{"compound": "Ba3CaBiTe2Br", "space_group": "Immm", "method": "PET-OMat-S (machine-learned potential)", "cell volume (16 atoms) [Å³]": 667.1}
{"compound": "AlGaB4N6", "space_group": "Pm", "method": "r2SCAN", "cell volume [Å³]": 90.29, "number of formula units Z": 1}
{"compound": "orthorhombic ordered Cs₀.₂₅Na₀.₅Li₀.₂₅H", "space_group": "Cmcm", "method": "r2SCAN", "cell volume [Å³]": 537.6, "number of atoms in the cell": 32}
{"compound": "orthorhombic MnMg₂Se₃", "space_group": "Imm2", "method": "PBEsol", "remark": "not the ground state", "cell volume (12 atoms) [Å³]": 306.1, "volume per atom [Å³]": 25.50}
{"compound": "rhombohedral ordered Na₀.₅K₀.₅NbO₃", "space_group": "R3", "method": "WC", "cell volume (hexagonal axes, 30 atoms) [Å³]": 379.8}
{"compound": "orthorhombic PdNb₃", "space_group": "Cmmm", "method": "TPSS", "cell volume (Z = 2) [Å³]": 136.1}
{"compound": "rhombohedral NbTaAg₂O₆", "space_group": "R3", "method": "SevenNet-l3i5 (machine-learned potential)", "cell volume (hexagonal axes) [Å³]": 380.2, "number of formula units Z": 3}
{"compound": "WRe2S5Te", "space_group": "Cm", "method": "rVV10", "cell volume [Å³]": 361.3, "number of formula units Z": 2}